We ran PET-MAD-S 1.6+D3(BJ) (machine-learned potential) on hydrogen (space group P63/mmc) (remark: doubtful: it relaxed to a cell whose proportions differ from the given one's by over 8%) and found that its cell volume V is 52.80 Å³ and its number of atoms in the cell is 4.
When Ge6S2Se3Te (space group Cm) is calculated with PET-OMAD-S (machine-learned potential), the cell volume V is 558.7 Å³ and the number of atoms in the cell is 24.
When WSb2Se5 (space group P1) is calculated with r2SCAN+rVV10, the cell volume V is 2145 Å³, the number of formula units Z is 10 and the volume per atom is 26.81 Å³.
When B3Cd4GdO10 (space group Cm) is calculated with BEEF-vdW, the cell volume V is 454.0 Å³, the number of atoms in the cell is 36 and the volume per atom is 12.61 Å³.
We ran DFT-PBEsol on CoAl2 (space group P-3m1) and found that its cell volume V (Z = 1) is 39.96 Å³ and its volume per atom is 13.32 Å³.
When sodium β-alumina (NaAl11O17) is calculated with vdW-DF2, the cell volume V is 647.9 Å³, the number of atoms in the cell is 58 and the volume per atom is 11.17 Å³.
When CF3Na2O3Y (space group Pbca) is calculated with r2SCAN+rVV10, the cell volume V is 944.0 Å³, the number of formula units Z is 8 and the volume per atom is 11.80 Å³.
We ran r2SCAN+U+rVV10 on Tl2MnF5·H2O (space group Cmcm) and found that its cell volume V (44 atoms) is 605.0 Å³.
We ran PET-OMAD-S (machine-learned potential) on BaIr2P2 (space group I4/mmm) and found that its cell volume V (10 atoms) is 194.5 Å³.
When RbTa8B2Te8 (space group P4/m) is calculated with DFT-r2SCAN, the cell volume V is 503.9 Å³ and the number of atoms in the cell is 19.
We ran DFT (LDA) on MgAl2P2 (space group P63/mmc) and found that its cell volume V (Z = 2) is 190.1 Å³.
When BaNi2Sn2 (space group P4/nmm) is calculated with DFT-r2SCAN, the cell volume V (Z = 2) is 221.7 Å³.
When Al4CoNd (space group Pmma) is calculated with DFT-r2SCAN, the cell volume V is 210.2 Å³, the number of atoms in the cell is 12 and the volume per atom is 17.52 Å³.
We ran SevenNet-0 (machine-learned potential) on LaNiPtGa (space group R3m) and found that its cell volume V (hexagonal axes, 12 atoms) is 240.6 Å³.
When B5CoTa3 (space group R32) is calculated with DFT-r2SCAN, the cell volume V (hexagonal axes) is 265.4 Å³ and the number of atoms in the cell is 27.
We ran PET-OMat-S (machine-learned potential) on Be2S5Te2Zn5 (space group R3m) and found that its cell volume V (hexagonal axes) is 882.6 Å³ and its number of atoms in the cell is 42.